dicalcium stannate [Pbam], +3% (001) biaxial strain, out-of-plane dimension fixed by DFT (r2SCAN) → theoretical smallest direct gap 3.276 eV [experimental value: unstrained Ca2SnO4 (Pbam): band gap 5.05 eV]
ordered Cs0.5K1.5ZnSe2 [Cm] by DFT (PBEsol) → theoretical smallest direct gap 2.158 eV
GaAl5N5As [P1], +1.2% (001) biaxial strain by hybrid DFT (HSE06) → theoretical smallest direct gap 1.873 eV, hole mass (harmonic mean over directions) 0.716 m_e, energy relative to the unstrained cell 3.210 meV/atom, mean in-plane stress, positive in tension 3.495 GPa
Lu2YLa3O9 [P3m1], uniaxially strained by +1% along [0001] by DFT (PBEsol) → theoretical smallest direct gap 3.821 eV
Mg2ZnN2 [I4/mmm], at 12 GPa by LC-ωPBE → theoretical smallest direct gap 6.149 eV
BiAgF4(101) surface [P4/mmm], thickness t = 13.0 Å by DFT (PBEsol) → theoretical smallest direct gap 1.946 eV
lead disulfide [Pnnm] by rVV10 → theoretical smallest direct gap 0.866 eV
Ti2HfSiC4 [P3m1] by hybrid DFT (HSE06) → theoretical smallest direct gap 1.544 eV
magnesium metaphosphate [P-31m] by DFT (PBEsol) → theoretical smallest direct gap 6.298 eV
barium aluminum niobate [Fm-3m], uniaxially strained by +3% along [111] by DFT-LDA → theoretical smallest direct gap 2.893 eV
LT-PtTiGe, +1.2% (110) biaxial strain by DFT (r2SCAN) → theoretical smallest direct gap 1.863 eV
dipotassium trisulfide [Cmc2_1], uniaxially strained by +0.8% along [100] by hybrid DFT (HSE06) → theoretical smallest direct gap 2.326 eV